First-principles data

| Compound | Space group | Theory | Eg (QSGW with vertex corrections) [eV] | Vertex-corrected QSGW direct band gap [eV] |
|---|---|---|---|---|
| PtSiSb | Pbca | QSGW with the vertex | 0.25 | 0.44 |
| Ag2HgGeTeSe3 | Cm | QSGW with the vertex | 0.50 | 0.50 |
| Sc2Te3 | R-3m | QSGW with the vertex | 1.34 | 2.04 |